Calculated properties

## Na5SiP3 (P2_1/c, monoclinic)
r2SCAN results
elastic modulus c11: 64.6 GPa
elastic modulus c12: 19.5 GPa
elastic modulus c13: 26.8 GPa
elastic modulus c22: 52.3 GPa
elastic modulus c23: 21.5 GPa
elastic modulus c33: 53.2 GPa

## GaAlSe3 (Cc)
r2SCAN+rVV10 and r2SCAN results
elastic modulus c46: -9.3 GPa

## BaCu2BS4 (I-42m, tetragonal)
r2SCAN results
elastic modulus c11: 118 GPa
elastic modulus c12: 77.1 GPa
elastic modulus c13: 54.2 GPa
elastic modulus c33: 84.0 GPa
elastic modulus c44: 28.6 GPa
elastic modulus c66: 55.2 GPa

## Zr6As2N (C2/m, monoclinic)
r2SCAN results
elastic modulus c44: 89.2 GPa
elastic modulus c55: 75.3 GPa
elastic modulus c66: 93.0 GPa
elastic modulus c15: 7.3 GPa
elastic modulus c25: 0.1 GPa
elastic modulus c35: -5.1 GPa

## Ca2Fe(PO4)2·4H2O (P-1, triclinic)
r2SCAN+U results
elastic modulus c44: 20.5 GPa
elastic modulus c55: 29.5 GPa
elastic modulus c66: 40.8 GPa
elastic modulus c14: -2.5 GPa
elastic modulus c15: -0.7 GPa
elastic modulus c16: 0.4 GPa

## BaS3O9 (P2_1, monoclinic)
r2SCAN results
elastic modulus c11: 46.5 GPa
elastic modulus c12: 16.6 GPa
elastic modulus c13: 23.0 GPa
elastic modulus c22: 48.2 GPa
elastic modulus c23: 16.5 GPa
elastic modulus c33: 39.8 GPa

## Pa2SnS6 (C2/c, monoclinic)
r2SCAN+rVV10 results
elastic modulus c46: -5.5 GPa

## CoRh2Ir (I4/mmm, tetragonal)
r2SCAN results
elastic modulus c11: 401 GPa
elastic modulus c12: 208 GPa
elastic modulus c13: 196 GPa
elastic modulus c33: 444 GPa
elastic modulus c44: 200 GPa
elastic modulus c66: 182 GPa

## MgZr3As4 (Cmmm, orthorhombic)
r2SCAN results
elastic modulus c44: 44.4 GPa
elastic modulus c55: 100 GPa
elastic modulus c66: 42.0 GPa

## zincospiroffite (Zn2Te3O8)
r2SCAN results
elastic modulus c46: 6.1 GPa

## WB2 (R-3m)
r2SCAN results
elastic modulus c11: 580 GPa
elastic modulus c12: 176 GPa
elastic modulus c13: 122 GPa
elastic modulus c33: 943 GPa
elastic modulus c44: 298 GPa
elastic modulus c14: 60.1 GPa

## PdPt2Bi4 (C2/m, monoclinic)
r2SCAN+rVV10 results
elastic modulus c44: 26.2 GPa
elastic modulus c55: 30.3 GPa
elastic modulus c66: 27.8 GPa
elastic modulus c15: -14.0 GPa
elastic modulus c25: -1.0 GPa
elastic modulus c35: 5.8 GPa